Calculated properties

1. monoclinic In2AlPTe3 in Cm: vdW-DF3-opt1 unit cell volume (Z = 2) 425.7 Å³
2. orthorhombic AgSi2P3 in Cmc21: HSE06+D3 unit cell volume 449.0 Å³, number of formula units Z 4
3. Pd5InSb in P4/mmm: optB86b-vdW cell volume (Z = 1) 121.3 Å³
4. W4Mo3N7 in P3m1: DFT-PBEsol volume of the unit cell (Z = 1) 140.5 Å³
5. orthorhombic ZnMg3SeTe3 in Pmm2: AM05 volume of the unit cell 244.2 Å³, number of formula units Z 1
6. hexagonal strontium aluminum silicide SrAlSi in P63/mmc: DFT-r2SCAN volume of the unit cell (Z = 4) 299.3 Å³, volume per atom 24.94 Å³
7. zinc-blende CdTe in F-43m: DFT-PBEsol unit cell volume (8 atoms) 273.3 Å³, volume per atom 34.16 Å³
8. triclinic ZnSbSe2S in P-1: HSE06+D3(BJ) unit cell volume 230.2 Å³, number of formula units Z 2
9. tetragonal W-Pd-Al compound WPd12Al3 in P4/mmm: DFT-r2SCAN conventional cell volume 234.1 Å³, number of atoms in the cell 16
10. YCuAl2 in R-3m: DFT-r2SCAN cell volume (hexagonal axes, 36 atoms) 644.8 Å³, volume per atom 17.91 Å³
11. 1T-platinum diselenide in P-3m1: optB88-vdW (remark: doubtful: it relaxed to a cell whose proportions differ from the given one's by over 8%) volume of the conventional unit cell 66.46 Å³, number of atoms in the cell 3, volume per atom 22.15 Å³
12. monoclinic ordered Zr0.5Ti0.5Se2 in P2/c: PET-OMat-S (machine-learned potential) unit cell volume 308.8 Å³, number of atoms in the cell 12